Task: estimate the r2SCAN result for SnSc2K2O6 (C2/m).
Answer: average Bader charge of K 0.85 e, average Bader charge of Sc 2.08 e, average Bader charge of Sn 2.48 e and average Bader charge of O -1.39 e

Q: What does r2SCAN give for Pt5Nd (P6/mmm)?
A: The average Bader charge of Nd is 1.86 e and the average Bader charge of Pt is -0.37 e.

Q: What does r2SCAN give for AlFe8Y3 (R3m)?
A: The average Bader charge of Y is 1.44 e, the average Bader charge of Fe is -0.56 e and the average Bader charge of Al is 0.19 e.

Q: What does r2SCAN+rVV10 give for PdAcSb (P6_3/mmc)?
A: The average Bader charge of Ac is 1.77 e, the average Bader charge of Pd is -0.87 e and the average Bader charge of Sb is -0.90 e.